{"compound": "Ag2GeS3", "space_group": "No. 44", "method": "r2SCAN+SOC", "remark": "The undoped crystal's own electrons and holes change the coefficient by 10 μV/K or more up to 10¹⁹ per cm³ at 300 K, up to 10²⁰ at 600 K and up to 10²⁰ at 900 K, and the second set's often at heavier doping and lower temperature too. Those values, of which some even have their sign reversed, hang on the gap, and on giving electrons and holes the same relaxation time. r2SCAN usually makes a gap too narrow. HSE06 gives these bands a gap of 0.80 eV", "300 K thermoelectric power (TEP) without doping [μV K⁻¹]": -191, "600 K thermoelectric power (TEP) without doping [μV K⁻¹]": -110, "900 K thermoelectric power (TEP) without doping [μV K⁻¹]": -112}
{"compound": "Sr2Al3Ge", "space_group": "R-3m", "method": "DFT-r2SCAN", "reflectance at 450 nm [%]": 55, "reflectance at 550 nm [%]": 59, "reflectance at 633 nm [%]": 65, "reflectance at 650 nm [%]": 66}
{"compound": "CuTa gate electrode on a-HfO2", "method": "DFT-r2SCAN", "remark": "a learned potential made the glass", "electrode work function (WF) after interface cleavage [eV]": 4.049, "work of separation with slabs frozen at the interface geometry [J/m2]": 2.106}
{"compound": "SnAl2Au6", "space_group": "No. 12", "method": "DFT-r2SCAN", "volume-normalized absorption cross section of a small nanosphere in water (400–700 nm) [μm²/μm³]": 16, "volume-normalized absorption cross section of a small nanosphere in water (700–1350 nm) [μm²/μm³]": 2.6}